First-principles data

Ca₂Ni₆P₅ (Pmmn); r²SCAN; first-step magnesium uptake by weight of starting material: 4.1 %